At the r2SCAN+U level, UNaICl4 (C2/m, #12) shows a hole effective mass at 18° from the a* axis of 20 m0.
According to r²SCAN, spinel Cu2GeO4 has a mh (∥ ab) of 4.3 m0 and an effective mass of holes in the c direction of 32 m0.
According to r²SCAN, AgCoNa2H6 (P-3m1, #164) has a mh (∥ ab) of 27 m0 and an effective mass of holes in the c direction of 7.0 m0.
At the r²SCAN level, AlMgF5 (C2/c, #15) shows a hole effective mass along a* of 2.6 m0, an effective mass of holes in the b direction of 3.8 m0 and an effective mass of holes in the c direction of 12 m0.
According to r2SCAN+rVV10, RaPbI4 (C2/m) has an effective mass of holes in the b direction of 1.2 m0, a hole eff. mass (11° from a) of 1.3 m0 and a mh* (11° from c*) of 4.3 m0.
According to r²SCAN, CrGdON (Pca2_1, #29) has an effective mass of holes in the c direction of 2.5 m0, a hole effective mass along [100] of 3.1 m0 and an effective mass of holes in the b direction of 8.9 m0.
According to r2SCAN+rVV10, K2TeCl4 (I4/mmm) has a mh (∥ ab) of 3.6 m0 and an effective mass of holes in the c direction of 2.2 m0.
According to r2SCAN+U, MnZnF6 (P-31c, #163) has a mh (∥ ab) of 9.9 m0 and an effective mass of holes in the c direction of 14 m0.